[DFT-r2SCAN] MoPd2Ge3 (space group Pmc2_1, #26): orbital-resolved DOS at EF for Mo 4d (eV⁻¹ per Mo atom) = 0.66, orbital-resolved DOS at EF for Pd 4d (eV⁻¹ per Pd atom) = 0.18, orbital-resolved DOS at EF for Ge 4s (eV⁻¹ per Ge atom) = 0.041, orbital-resolved DOS at EF for Ge 4p (eV⁻¹ per Ge atom) = 0.18